Within r2SCAN+rVV10, Sc3Te3Se (I4_132) (remark: metallic, and in good metals electrons carry most of the heat) is found to have a bulk over shear modulus of 1.43, a longitudinal sound speed of 4.35 km/s, a transverse sound speed of 2.61 km/s, a mean sound speed of 2.89 km/s, a Debye temperature of 289 K and a minimum lattice thermal conductivity of 0.60 W/(m K).
SnNiSb (010) (Pmn2_1) (10.9-Å-thick slab) was studied in DFT-r2SCAN, where its surface energy equals 1.3 J/m².
CoY6Se5 (C2/m) was studied in DFT-HSE06, where its computed gap of one spin equals 0.87 eV.
Within DFT-r2SCAN, a neutral Mg monovacancy (next to 3 S and 1 Se) in Cd2Mg2S3Se (R3m) (calculated in a cell of 32 atoms) (remark: doubtful: the moment doesn't fit the electron count, so bands are partly filled on this k-mesh) is found to have a net spin moment of the cell of 1.556 μB and a largest spin moment on one atom of 0.345 μB.
RhRu3 (Pm-3m) was studied in DFT-PBEsol, where its density of states within about 0.4 eV of the Fermi level equals 1.029 states/eV per atom, its shear modulus (Hill average) equals 217.4 GPa, its Young's modulus (Hill average) equals 536.2 GPa, its highest zone-centre vibration of the computed cell equals 187.8 cm⁻¹, its energy of mixing from Rh and Ru in the Fm-3m structure equals -11.69 meV/atom and its Poisson's ratio (Hill average) equals 0.233.
Au5Pt (C2/m) (at a pressure of 12 GPa) was studied in DFT-HSE06, where its density of states within about 0.2 eV of the Fermi level equals 0.253 states/eV per atom.
Within r2SCAN+U, Ru2CoSr3O9 (P-3m1) is found to have an energy above hull of 0.0 meV/atom and a density of 6.06 g/cm³.
PtRh6Mo2 (C2/m) was studied in DFT-r2SCAN, where its interband ε2 (0.5 eV) equals 209, its interband ε2 (0.75 eV) equals 130, its interband ε2 (1 eV) equals 78, its interband ε2 (1.25 eV) equals 68, its interband ε2 (1.5 eV) equals 59 and its interband ε2 (2 eV) equals 50.
PtMo (P4/mmm) was studied in DFT-r2SCAN (remark: metallic, and in good metals electrons carry most of the heat), where its electronic thermal conductivity by Wiedemann Franz at 300 K (PBEsol) equals 32 W/(m K), its bulk over shear modulus equals 1.78, its longitudinal sound speed equals 5.59 km/s, its transverse sound speed equals 3.17 km/s, its mean sound speed equals 3.52 km/s, its Debye temperature equals 424 K and its minimum lattice thermal conductivity equals 1.1 W/(m K).
Substitutional Mg on the Y site in Sc3YSe6 (P2_1/m) was studied in r2SCAN with HSE06 band edges, where its transition level above valence band (0/-1) equals 0.03 eV and its transition level below conduction band (0/-1) equals 1.14 eV.
Within DFT-r2SCAN, alpha-ThSi2 (112) is found to have a work function of 3.8 eV.
TiNa2Cs2Te4 (C222) was studied in TM (remark: doubtful: it includes the strain energy of another functional's geometry), where its formation energy equals -0.9 eV per atom.
Within a dielectric-dependent hybrid+SOC, the junction between β-Al1.25In0.5Ga0.25O3 and β-Al0.75In0.25GaO3, pseudomorphic on β-Al0.75In0.25GaO3(001) (remark: this method failed a lab check: barrier for holes) is found to have a hole barrier from the first layer into the second of -0.071 eV.
HgCdMg2SeTe3 (Pm) was studied in DFT-HSE06, where its mean electron effective mass equals 0.14 electron masses.
Within DFT-r2SCAN, Ga2Fe5Si (I4/mmm) is found to have a shear modulus of 73 GPa and a Young's modulus of 190 GPa.
Au6CaSr5 (Immm) was studied in DFT-r2SCAN, where its plasma frequency equals 5.39 eV, its rms Fermi velocity equals 6.67 ×10⁵ m/s, its resistivity times mean free path equals 12.0 ×10⁻¹⁶ Ω m², its lowest plasma frequency equals 5.24 eV, its highest plasma frequency equals 5.59 eV and its resistivity times mean free path along best axis equals 11.4 ×10⁻¹⁶ Ω m².